Computed values

TiTa₃B₄ (Pmm2, orthorhombic), -2.4% uniaxial strain along [001] | PBEsol+DMFT | electronic heat capacity coefficient 4.152 mJ/(mol K²)
Y₂Cr₂Ge₂C (C2/m, monoclinic) | r2SCAN | energy above the ground-state hull 0.0 meV per atom | atomisation energy per atom 4.97 eV per atom | density of states at the Fermi level 0.30 per eV per atom | unenhanced Sommerfeld coefficient γ 4.90 mJ/(mol K²) | mass density 6.00 g/cc